At the r2SCAN+rVV10 level, Bi$_{2}$In$_{6}$Pt in #189 shows an energy above the ground-state hull of 73 meV/atom, a cohesive energy (E$_{coh}$) of 3.15 eV/atom, an electronic DOS g(E$_{F}$) of 0.42 per eV per atom, a bare Sommerfeld coefficient of 8.91 mJ/(mol K²), a density of 9.21 g/cc and a formation energy with SOC of -0.125 eV/atom.
At the r2SCAN level, In$_{4}$Ag$_{9}$Ba in #140 shows an energy above the ground-state hull of 7 meV/atom, a cohesive energy (E$_{coh}$) of 2.86 eV/atom, an electronic DOS g(E$_{F}$) of 0.45 per eV per atom, a bare Sommerfeld coefficient of 14.7 mJ/(mol K²) and a density of 8.67 g/cc.
At the r2SCAN+rVV10 level, Po$_{2}$Se$_{3}$ in #12 shows an energy above the ground-state hull of 19 meV/atom, a cohesive energy (E$_{coh}$) of 2.65 eV/atom, an electronic DOS g(E$_{F}$) of 0.30 per eV per atom, a bare Sommerfeld coefficient of 3.50 mJ/(mol K²), a density of 7.58 g/cc and a formation energy with SOC of -0.013 eV/atom.
According to r2SCAN+rVV10, InFr$_{2}$Cl$_{4}$ in #139 has an energy above the ground-state hull of 60 meV/atom, an electronic DOS g(E$_{F}$) of 0.12 per eV per atom, a bare Sommerfeld coefficient of 1.96 mJ/(mol K²), a density of 4.67 g/cc and a formation energy with SOC of -1.862 eV/atom.
At the r2SCAN level, PdAu6Zn8 in R-3 shows an energy above the ground-state hull of 79 meV/atom, a cohesive energy (E$_{coh}$) of 2.62 eV/atom, an electronic DOS g(E$_{F}$) of 0.31 per eV per atom, a bare Sommerfeld coefficient of 10.9 mJ/(mol K²), a density of 11.57 g/cc and a formation energy with SOC of -0.210 eV/atom.
At the r2SCAN level, Pd$_{2}$MgCa$_{2}$ in #15 shows an energy above the ground-state hull of 9 meV/atom, a cohesive energy (E$_{coh}$) of 3.46 eV/atom, an electronic DOS g(E$_{F}$) of 0.43 per eV per atom, a bare Sommerfeld coefficient of 5.10 mJ/(mol K²) and a density of 4.62 g/cc.
At the r2SCAN level, GaRu$_{2}$ScC in #63 shows an energy above the ground-state hull of 42 meV/atom, a cohesive energy (E$_{coh}$) of 5.83 eV/atom, an electronic DOS g(E$_{F}$) of 0.42 per eV per atom, a bare Sommerfeld coefficient of 4.90 mJ/(mol K²) and a density of 7.74 g/cc.
According to r2SCAN+U, CuBiAg$_{2}$F$_{8}$ in #2 has an energy above the ground-state hull of 55 meV/atom, an electronic DOS g(E$_{F}$) of 0.37 per eV per atom, a bare Sommerfeld coefficient of 10.6 mJ/(mol K²), a density of 6.30 g/cc and a formation energy with SOC of -1.779 eV/atom.
At the r2SCAN level, Ba$_{2}$KF$_{6}$ in #71 shows an energy above the ground-state hull of 85 meV/atom, a cohesive energy (E$_{coh}$) of 4.52 eV/atom, an electronic DOS g(E$_{F}$) of 0.67 per eV per atom, a bare Sommerfeld coefficient of 14.22 mJ/(mol K²) and a density of 3.99 g/cc.
At the r2SCAN level, AlAg$_{3}$F$_{8}$ in #1 shows an energy above the ground-state hull of 73 meV/atom, a cohesive energy (E$_{coh}$) of 3.69 eV/atom, an electronic DOS g(E$_{F}$) of 0.07 per eV per atom, a bare Sommerfeld coefficient of 1.9 mJ/(mol K²) and a density of 4.41 g/cc.
At the r2SCAN level, Ca2PdN in Cmcm shows an energy above the ground-state hull of 117 meV/atom, a cohesive energy (E$_{coh}$) of 4.01 eV/atom, an electronic DOS g(E$_{F}$) of 0.18 per eV per atom, a bare Sommerfeld coefficient of 1.76 mJ/(mol K²) and a density of 4.40 g/cc.
According to r2SCAN, Mg4In10Ga in I4/m has an energy above the ground-state hull of 83 meV/atom, a cohesive energy (E$_{coh}$) of 2.26 eV/atom, an electronic DOS g(E$_{F}$) of 0.40 per eV per atom, a bare Sommerfeld coefficient of 14.1 mJ/(mol K²) and a density of 5.55 g/cc.
At the r2SCAN level, Nb$_{3}$Zr$_{4}$ in #11 shows an energy above the ground-state hull of 107 meV/atom, a cohesive energy (E$_{coh}$) of 5.90 eV/atom, an electronic DOS g(E$_{F}$) of 1.34 per eV per atom, a bare Sommerfeld coefficient of 22.19 mJ/(mol K²) and a density of 7.31 g/cc.
According to r2SCAN, PtPd$_{2}$Ta in #139 has an energy above the ground-state hull of 26 meV/atom, a cohesive energy (E$_{coh}$) of 6.05 eV/atom, an electronic DOS g(E$_{F}$) of 0.37 per eV per atom, a bare Sommerfeld coefficient of 3.48 mJ/(mol K²), a density of 15.94 g/cc and a formation energy with SOC of -0.579 eV/atom.
According to r2SCAN, ZrPd12Au6 in R-3 has an energy above the ground-state hull of 0.0 meV/atom, a cohesive energy (E$_{coh}$) of 4.24 eV/atom, an electronic DOS g(E$_{F}$) of 0.39 per eV per atom, a bare Sommerfeld coefficient of 17.3 mJ/(mol K²), a density of 13.97 g/cc and a formation energy with SOC of -0.277 eV/atom.
At the r2SCAN level, MnTi2S4 in R3m shows an energy above the ground-state hull of 39 meV/atom, a cohesive energy (E$_{coh}$) of 4.94 eV/atom, an electronic DOS g(E$_{F}$) of 0.27 per eV per atom, a bare Sommerfeld coefficient of 4.41 mJ/(mol K²) and a density of 3.45 g/cc.
According to r2SCAN, V2MoGe in P42/mmc has an energy above the ground-state hull of 20 meV/atom, a cohesive energy (E$_{coh}$) of 5.06 eV/atom, an electronic DOS g(E$_{F}$) of 0.39 per eV per atom, a bare Sommerfeld coefficient of 3.64 mJ/(mol K²) and a density of 8.09 g/cc.
According to r2SCAN, Zn$_{3}$Mo$_{4}$Sc$_{2}$C$_{3}$ in #15 has an energy above the ground-state hull of 0.0 meV/atom, a cohesive energy (E$_{coh}$) of 5.18 eV/atom, an electronic DOS g(E$_{F}$) of 0.48 per eV per atom, a bare Sommerfeld coefficient of 13.6 mJ/(mol K²) and a density of 7.02 g/cc.
At the r2SCAN level, Zn$_{5}$Pd$_{5}$Sr$_{2}$ in #47 shows an energy above the ground-state hull of 27 meV/atom, a cohesive energy (E$_{coh}$) of 3.21 eV/atom, an electronic DOS g(E$_{F}$) of 0.31 per eV per atom, a bare Sommerfeld coefficient of 8.8 mJ/(mol K²) and a density of 7.83 g/cc.
According to r2SCAN, Ga$_{3}$Rh$_{4}$Nb in #51 has an energy above the ground-state hull of 44 meV/atom, a cohesive energy (E$_{coh}$) of 5.25 eV/atom, an electronic DOS g(E$_{F}$) of 0.54 per eV per atom, a bare Sommerfeld coefficient of 10.16 mJ/(mol K²) and a density of 10.39 g/cc.
According to r2SCAN, Pb$_{3}$Sr$_{2}$ in #127 has an energy above the ground-state hull of 11 meV/atom, a cohesive energy (E$_{coh}$) of 3.01 eV/atom, an electronic DOS g(E$_{F}$) of 0.50 per eV per atom, a bare Sommerfeld coefficient of 5.90 mJ/(mol K²), a density of 7.58 g/cc and a formation energy with SOC of -0.651 eV/atom.
According to r2SCAN, MgZnSn in F-43m has an energy above the ground-state hull of 23 meV/atom, a cohesive energy (E$_{coh}$) of 2.27 eV/atom, an electronic DOS g(E$_{F}$) of 0.19 per eV per atom, a bare Sommerfeld coefficient of 1.35 mJ/(mol K²), a density of 5.34 g/cc and a formation energy with SOC of -0.124 eV/atom.
At the r2SCAN level, CuNi$_{4}$N in #15 shows an energy above the ground-state hull of 51 meV/atom, a cohesive energy (E$_{coh}$) of 4.51 eV/atom, an electronic DOS g(E$_{F}$) of 0.56 per eV per atom, a bare Sommerfeld coefficient of 7.92 mJ/(mol K²) and a density of 8.56 g/cc.
At the r2SCAN level, Pd$_{8}$Cr$_{2}$Si in #71 shows an energy above the ground-state hull of 67 meV/atom, a cohesive energy (E$_{coh}$) of 4.30 eV/atom, an electronic DOS g(E$_{F}$) of 0.67 per eV per atom, a bare Sommerfeld coefficient of 17.3 mJ/(mol K²) and a density of 9.89 g/cc.